a NbGa3(001) contact to Cu2ZnGeS4(001) was studied in r²SCAN+rVV10 with HSE06 band edges (remark: this method failed a lab check: a barrier's change between two metals on one substrate), where its electron barrier equals 0.17 eV and its hole barrier equals 1.49 eV.
the interface between Eu and CdSe(10-10) was studied in r²SCAN with HSE06 band edges (remark: this method failed a lab check: a barrier's change between two contacts on one III–V crystal; this method failed a lab check: a barrier's change between two nitrides or other such compounds on Si or Ge), where its electron barrier equals -0.724 eV and its hole barrier equals 2.14 eV.
Within r²SCAN+rVV10 with HSE06 band edges, a ScSi(111) contact to CdCN2(01-12) (remark: this method failed a lab check: a barrier's change between two metals on one substrate) is found to have an electron barrier of 1.73 eV and a hole barrier of 1.87 eV.
a PrPt2(110) contact to AlSb(110) was studied in r²SCAN+rVV10 with HSE06 band edges (remark: this method failed a lab check: a barrier's change between two metals on one substrate; 4f levels left out), where its electron barrier equals 1.09 eV and its hole barrier equals 0.461 eV.
Within r²SCAN+rVV10 with HSE06 band edges, a Co2FeGa(100) contact to tetragonal BaTiO3(100), lattice match 2 (remark: this method failed a lab check: a barrier's change between two metals on one substrate) is found to have an electron barrier of 0.420 eV and a hole barrier of 2.86 eV.
a SrSn(010) contact to Bi2Se3O10(100), lattice match 2 was studied in r²SCAN+rVV10 with HSE06 band edges (remark: this method failed a lab check: a barrier's change between two metals on one substrate), where its electron barrier equals 0.773 eV and its hole barrier equals 3.92 eV.
Within r²SCAN+rVV10 with HSE06 band edges, Fd-3m PrPt2(110) on F-43m YNiBi(110) (remark: this method failed a lab check: a barrier's change between two metals on one substrate; 4f levels left out) is found to have an electron barrier of 0.26 eV and a hole barrier of -0.05 eV.
Within r²SCAN+rVV10 with HSE06 band edges, single-layer SnS/PtTe2 (remark: this method failed a lab check: a barrier's change between two contacts, against spectra) is found to have an electron barrier of 1.15 eV and a hole barrier of 0.988 eV.
I41/amd YSi2(001) on I-42m Ag2ZnSnS4(001) was studied in r²SCAN+rVV10 with HSE06 band edges (remark: this method failed a lab check: a barrier's change between two metals on one substrate), where its electron barrier equals 0.57 eV and its hole barrier equals 0.75 eV.
Within r²SCAN with HSE06 band edges, the interface between Sc2Pt and O-terminated diamond(001) (remark: this method failed its lab check) is found to have an electron barrier of 3.15 eV and a hole barrier of 2.14 eV.
Within r²SCAN with HSE06 band edges, VPt on Cd2SeTe(110) (remark: this method failed its lab check) is found to have an electron barrier of -0.29 eV and a hole barrier of 1.39 eV.
single-layer phosphorene/TaC(100) was studied in r²SCAN+rVV10 with HSE06 band edges (remark: this method failed a lab check: a barrier's change between two contacts, against spectra), where its electron barrier equals 0.140 eV and its hole barrier equals 1.38 eV.
a Bi(01-12) contact to NiWO4(010) was studied in r²SCAN+rVV10 with HSE06 band edges (remark: this method failed a lab check: a barrier's change between two metals on one substrate), where its electron barrier equals 1.20 eV and its hole barrier equals 2.69 eV.
the interface between TiIr3 and AlN(0001) was studied in r²SCAN with HSE06 band edges (remark: this method failed its lab check), where its electron barrier equals 3.35 eV and its hole barrier equals 2.26 eV.
Within r²SCAN+rVV10 with HSE06 band edges, a NbRh3(111) contact to monoclinic ZrO2(110) (remark: this method failed a lab check: a barrier's change between two metals on one substrate) is found to have an electron barrier of 1.72 eV and a hole barrier of 3.49 eV.
a LaSb(100) contact to SnO2(100), lattice match 2 was studied in r²SCAN+rVV10 with HSE06 band edges (remark: this method failed a lab check: a barrier's change between two metals on one substrate), where its electron barrier equals -0.577 eV and its hole barrier equals 3.43 eV.
single-layer SnSe2/Cd(10-10) was studied in r²SCAN+rVV10 with HSE06 band edges (remark: this method failed a lab check: a barrier's change between two contacts, against spectra), where its electron barrier equals 0.022 eV and its hole barrier equals 1.413 eV.
Within HSE06, the WSi2(110)/Si(001) contact (remark: an idealized interface; the same calculation in r2SCAN failed its lab check) is found to have an electron barrier of 0.83 eV and a hole barrier of 0.32 eV.
Within r²SCAN with hybrid band edges, a-Ga0.9Sn0.1O1.55/GaN (remark: a learned potential made the glass; this method failed a lab check: barrier for electrons) is found to have an electron barrier of 0.103 eV.
single-layer WSe2/TaN(100) was studied in r²SCAN+rVV10 with HSE06 band edges (remark: this method failed a lab check: a barrier's change between two contacts, against spectra), where its electron barrier equals 0.429 eV and its hole barrier equals 1.32 eV.
single-layer MoTe2/Pd(111) was studied in r²SCAN+rVV10 with HSE06 band edges (remark: this method failed a lab check: a barrier's change between two contacts, against spectra), where its electron barrier equals 0.893 eV and its hole barrier equals 0.482 eV.
Within r²SCAN with HSE06 band edges, AuGa2 on AlGaN2(000-1) (remark: this method failed its lab check) is found to have an electron barrier of 2.02 eV and a hole barrier of 2.16 eV.
Within r²SCAN with HSE06 band edges, the interface between Sc2Pt and CdSe(0001) (remark: this method failed its lab check) is found to have an electron barrier of -0.41 eV and a hole barrier of 1.82 eV.
the interface between MoN and ZnO(0001) was studied in r²SCAN with HSE06 band edges (remark: this method failed its lab check), where its electron barrier equals -0.42 eV and its hole barrier equals 2.92 eV.
the interface between HfPd3 and Ga2AsP(110) was studied in r²SCAN with HSE06 band edges (remark: this method failed its lab check), where its electron barrier equals 1.03 eV and its hole barrier equals 0.77 eV.
the interface between ScAs and H-terminated diamond(111) was studied in r²SCAN with HSE06 band edges (remark: this method failed its lab check), where its electron barrier equals 2.32 eV and its hole barrier equals 2.97 eV.
Fm-3m Ir2P(110) on P4mm PbTiO3(100) was studied in r²SCAN+rVV10 with HSE06 band edges (remark: this method failed a lab check: a barrier's change between two metals on one substrate), where its electron barrier equals 1.28 eV and its hole barrier equals 1.57 eV.
the interface between Rh and ZnSe(110) was studied in r²SCAN with HSE06 band edges (remark: this method failed a lab check: a barrier's change between two contacts on one III–V crystal; this method failed a lab check: a barrier's change between two nitrides or other such compounds on Si or Ge), where its electron barrier equals 0.936 eV and its hole barrier equals 1.35 eV.
a-Si0.6B0.4O0.72N0.72/4H-SiC was studied in r²SCAN with hybrid band edges (remark: a learned potential made the glass; this method failed a lab check: barrier for electrons), where its electron barrier equals 2.996 eV.
the interface between PdGe and AlGaAs2(110) was studied in r²SCAN with HSE06 band edges (remark: this method failed a lab check: a barrier's change between two contacts on one III–V crystal; this method failed a lab check: a barrier's change between two nitrides or other such compounds on Si or Ge), where its electron barrier equals 0.933 eV and its hole barrier equals 0.806 eV.
Within r²SCAN+rVV10 with HSE06 band edges, P6422 TaSi2(0001) on Fm-3m ZrO2(111) (remark: this method failed a lab check: a barrier's change between two metals on one substrate) is found to have an electron barrier of 1.24 eV and a hole barrier of 3.75 eV.
Within r²SCAN+rVV10 with HSE06 band edges, P6/mmm LaZn5(10-10) on I-42m Cu2CdSnS4(001) (remark: this method failed a lab check: a barrier's change between two metals on one substrate) is found to have an electron barrier of 0.32 eV and a hole barrier of 0.75 eV.